DFT results

Calculations on the (01-12) surface of Hf2Hg2N (P-3m1) with r²SCAN yield a specific surface energy of 1.25 J/m^2.
With r²SCAN, we obtain for the (111) Au8GeS6 surface (Pna21) (remark: may be polar) a specific surface energy of 0.32 J/m^2.
With PBEsol, we obtain for the (211) PdPt3Hg4 surface (P4/mmm) a specific surface energy of 1.13 J/m^2.
With HISS, we obtain for the (111) Ti3Ga surface (Pm-3m) (6.9 Å thin film) (remark: doubtful: it includes the strain energy of another functional's geometry) a specific surface energy of 2.19 J/m^2.
Calculations on the (010) surface of CoPS (Pmn21) (17.5 Å film) with PET-OMat-S (machine-learned potential) yield a specific surface energy of 1.25 J/m^2.
With r2SCAN+SOC, we obtain for the (110) ScPt5Zn4 surface (P4/mmm) (8.2 Å thin film) (remark: doubtful: it includes the strain energy of another functional's geometry) a specific surface energy of 1.65 J/m^2.
Calculations on the (021) Sn9Bi6OSe2 surface (Cm) with r²SCAN yield a specific surface energy of 0.32 J/m^2.
With LDA, we obtain for the (100) BeP2 surface (P21/c) (7.9 Å thin film) (remark: doubtful: it includes the strain energy of another functional's geometry) a specific surface energy of 0.92 J/m^2.
Calculations on the (010) CsUO2(SeO3)Cl surface (P21/c) (half a layer of Cs termination above O, Cl, 2 O, USe, O, O, O, O, USe, 2 O, Cl, O, 2 Cs and O) with r²SCAN yield a specific surface energy of 0.30 J/m^2.
With r²SCAN, we obtain for the (10-10) Er5Ge3C surface (P63/mcm) a specific surface energy of 1.40 J/m^2.
Calculations on the (100) surface of V3Mo8 (C2/m) (9.4 Å film) with PBEsol yield a specific surface energy of 3.39 J/m^2.
Calculations on the (0001) surface of Zr4Pt13Au3 (P-3m1) with PBEsol yield a specific surface energy of 1.14 J/m^2.
Calculations on the (11-20) surface of IrRh2Ni2Al5 (R3m) (8.3 Å film) with LDA (remark: doubtful: it includes the strain energy of another functional's geometry) yield a specific surface energy of 2.12 J/m^2.
With r²SCAN, we obtain for the (010) Tc3Mn4Os surface (Pm) a specific surface energy of 2.14 J/m^2.
Calculations on the (11-20) MgLaNi2Ga2 surface (P-3m1) (4.2 Å thin film) with PBEsol yield a specific surface energy of 1.24 J/m^2.
Calculations on the (101) Ca5InAl2 surface (I4/mcm) (half a layer of Ca termination above Ca and Al) with r²SCAN yield a specific surface energy of 0.82 J/m^2.